Computed values

compound & space group & theory & E_above_hull [meV per atom] & E_coh [eV per atom] & DOS(EF) [per eV per atom] & band-structure Sommerfeld coefficient γ_band [mJ/(mol K²)] & D_calc [g/cm^3] & formation enthalpy with spin-orbit coupling [eV per atom] \\
\hline
Y2TiPt4Ga3 & P-4m2 & r2SCAN & 54 & 5.47 & 0.68 & 16.0 & 10.97 & -1.041 \\